{"compound": "InGa2AlSb4", "space_group": "I-4, no. 82", "method": "DFT (r2SCAN)", "lowest q = 0 optical phonon frequency ν_opt (minus sign if imaginary) [cm⁻¹]": 55.93, "average linear thermal expansion coefficient at 300 K [10⁻⁶/K]": 5.627, "mode-averaged Grüneisen parameter at T = 300 K": 0.675, "constant-pressure heat capacity (Cp) at 300 K [J/(mol K)]": 189.60, "entropy (298.15 K) [J/(mol K)]": 302.16}
{"compound": "Ca2AgAl7", "space_group": "P4mm, no. 99", "method": "DFT (r2SCAN)", "convex hull distance ΔE_hull [meV/atom]": 0.0, "cohesive energy (E_coh) [eV/atom]": 3.50, "density of states at the Fermi level [per eV per atom]": 0.23, "bare Sommerfeld coefficient [mJ/(mol K²)]": 5.4, "density [g/cm^3]": 3.04}
{"compound": "TiCuSn", "space_group": "P63mc", "method": "DFT (r2SCAN)", "50 K vibrational entropy [J/(mol K)]": 10.5, "100 K vibrational entropy [J/(mol K)]": 35.1, "200 K vibrational entropy [J/(mol K)]": 75.6, "298 K vibrational entropy [J/(mol K)]": 102.9, "600 K vibrational entropy [J/(mol K)]": 153.9, "1000 K vibrational entropy [J/(mol K)]": 191.7}
{"compound": "LaYZnIn", "space_group": "F-43m, no. 216", "method": "DFT (r2SCAN)", "convex hull distance ΔE_hull [meV/atom]": 57, "cohesive energy (E_coh) [eV/atom]": 3.46, "density of states at the Fermi level [per eV per atom]": 0.80, "bare Sommerfeld coefficient [mJ/(mol K²)]": 7.52, "density [g/cm^3]": 6.27}
{"compound": "Y2Nb4Al3N3", "space_group": "C2/c, no. 15", "method": "DFT (r2SCAN)", "convex hull distance ΔE_hull [meV/atom]": 125, "cohesive energy (E_coh) [eV/atom]": 5.92, "density of states at the Fermi level [per eV per atom]": 0.47, "bare Sommerfeld coefficient [mJ/(mol K²)]": 13.2, "density [g/cm^3]": 5.96}
{"compound": "Ti4BTe2", "space_group": "I4/m, no. 87", "method": "DFT (r2SCAN)", "convex hull distance ΔE_hull [meV/atom]": 51, "cohesive energy (E_coh) [eV/atom]": 4.92, "density of states at the Fermi level [per eV per atom]": 0.31, "bare Sommerfeld coefficient [mJ/(mol K²)]": 5.04, "density [g/cm^3]": 6.10, "formation energy with SOC [eV/atom]": -0.704}
{"compound": "La3ScIr8", "space_group": "R3m, no. 160", "method": "DFT (r2SCAN)", "convex hull distance ΔE_hull [meV/atom]": 47, "cohesive energy (E_coh) [eV/atom]": 6.82, "density of states at the Fermi level [per eV per atom]": 0.40, "bare Sommerfeld coefficient [mJ/(mol K²)]": 11.3, "density [g/cm^3]": 14.97, "formation energy with SOC [eV/atom]": -0.752}
{"compound": "Sr5RhAu2", "space_group": "C2/c", "method": "DFT (r2SCAN)", "convex hull distance ΔE_hull [meV/atom]": 30, "cohesive energy (E_coh) [eV/atom]": 3.14, "density of states at the Fermi level [per eV per atom]": 0.57, "bare Sommerfeld coefficient [mJ/(mol K²)]": 10.72, "density [g/cm^3]": 5.70, "formation energy with SOC [eV/atom]": -0.477}
{"compound": "V6CSb", "space_group": "R-3, no. 148", "method": "PBEsol+DMFT", "coefficient of the T-linear term in the electronic heat capacity [mJ/(mol K²)]": 29.424}
{"compound": "hexagonal YGaO3", "space_group": "P6_3cm, no. 185", "method": "harmonic phonons in HSE06 (as a correction to r²SCAN's)", "vibrational entropy at 298 K (HSE06) [J/(mol K)]": 92.0, "lattice heat capacity at 298 K from HSE06 harmonic phonons [J/(mol K)]": 97.0, "HSE06 ratio of the top to the bottom of the first phonon gap (1 if gapless)": 1.01, "HSE06 hybrid-functional frequency of the top Gamma-point mode excluding the LO shift [cm⁻¹]": 727, "wavenumber of the largest imaginary mode at the HSE06 level (written as negative, 0 if absent) [cm⁻¹]": 0, "minimum Γ-point optical mode frequency with the HSE06 hybrid functional (imaginary modes negative) [cm⁻¹]": 103}
{"compound": "Sc3Pd2Ga7", "space_group": "Cmmm", "method": "DFT (r2SCAN)", "convex hull distance ΔE_hull [meV/atom]": 81, "cohesive energy (E_coh) [eV/atom]": 3.97, "density of states at the Fermi level [per eV per atom]": 0.41, "bare Sommerfeld coefficient [mJ/(mol K²)]": 11.5, "density [g/cm^3]": 6.55}
{"compound": "Mn3B4", "space_group": "Immm", "method": "PBEsol+DMFT", "coefficient of the T-linear term in the electronic heat capacity [mJ/(mol K²)]": 63.805}